When TiFeRuGa (I-4m2) is calculated with r²SCAN, the ρλ along the worst axis is 173 ×10⁻¹⁶ Ω m².
We ran r²SCAN on V3Mn4Co (P4/mmm) and found that its position of the reflectivity dip is 620 nm and its reflectivity at the bottom of the spectral dip is 48 %.
We ran r²SCAN on lithium calcium silicate (Li2CaSiO4) (I-42m) and found that its bulk modulus B0 is 103 GPa.
We ran r²SCAN on Na4PdU3N8 (C2/m) and found that its me* at 2° from a is 3.1 m_0, its electron effective mass along b is 5.2 m_0 and its me* at 2° from the ab-plane normal is 27 m_0.
We ran r2SCAN+rVV10 on C14H12Cl2O2 (P-1) and found that its number of 3p electrons per chlorine atom in filled states is 5.1 and its occupied Cl 3p band center relative to the valence band maximum is -3.47 eV.
We ran HSE on K2PbPuBr8 (P2/m) and found that its computed Eg (direct) is 1.08 eV.
When Cs2Ca(TeO3)2 (R-3m) is calculated with HSE, the computed band gap is 4.95 eV.
We ran HSE on Hf at the Si position neighboring a Na interstitial in alpha-quartz silica (remark: shallow levels aren't counted) and found that its highest stable q is 1 e.